DFT results

PBEsol gives AcCsSe2 (P6_3/mmc) ((11-20)-plane biaxial strain: -0.8%) a minimum optical phonon frequency ω_min at the Γ point (imaginary modes negative) of 26.78 cm⁻¹, an average electronic part of the relative permittivity of 5.145 and a static refractive index n(0) averaged over directions of 2.268.